Simulation summary

When CoPtIrTi in Pmmm is calculated with PBEsol+DMFT, the γ is 8.156 mJ/(mol K²).
When the (100) surface plane of PtCo2Mo in I-4m2 (5.5 Å film) is calculated with PBEsol+DMFT, the γ is 61.68 mJ/(mol K²).
When V2Te in P4/nmm (on the lattice of Ta2Te) is calculated with PBEsol+DMFT, the γ is 11.904 mJ/(mol K²).
When Al4V3 in Immm is calculated with PBEsol+DMFT, the γ is 21.854 mJ/(mol K²).
When AlCr in Fd-3m (-1.5% biaxial strain in the (110) plane) is calculated with PBEsol+DMFT, the γ is 0.946 mJ/(mol K²).
When NbHf3CN3 in Pm-3m is calculated with PBEsol+DMFT, the γ is 6.816 mJ/(mol K²).
When the (100) surface of SrNi2P2 in I4/mmm (11.7 Å film) is calculated with PBEsol+DMFT, the γ is 8.900 mJ/(mol K²).
We ran PBEsol+DMFT on Cu3WTi4 in P4/mmm and found that its γ is 44.288 mJ/(mol K²).
When CoLaGe in P4/nmm is calculated with PBEsol+DMFT, the γ is 19.911 mJ/(mol K²).
We ran PBEsol+DMFT on PdNi2Ga in P4/mmm (+0.8% biaxial strain in the (110) plane) and found that its γ is 26.560 mJ/(mol K²).
We ran PBEsol+DMFT on AuCuPd4 in C2/m and found that its γ is 16.416 mJ/(mol K²).
When Ti2TaSe6 in C2/m is calculated with PBEsol+DMFT, the γ is 10.179 mJ/(mol K²).